DFT results

r²SCAN predicts that H₈Ni₃P₂O₁₂ (P2₁/c, No. 14) has a unit-cell volume of 411.3 Å³ and a number of atoms in the cell of 50. r²SCAN gives MnCmOTe₂ (C2/m, No. 12) a unit-cell volume (20 atoms) of 457.2 Å³ and a volume per atom of 22.86 Å³.